First-principles data

crystal	space group	theory	result
Ba2MgSb2	P-3m1	DFT-PBEsol	volume of the unit cell (5 atoms) 189.1 Å³
GaPt6Sn	I-42m	DFT-r2SCAN	cell volume (Z = 2) 250.2 Å³
C16H15N3O2	P-1	r2SCAN+rVV10	unit cell volume 632.2 Å³; number of formula units Z 2
beta′-RuTa	-	DFT (LDA)	unit cell volume (2 atoms) 30.35 Å³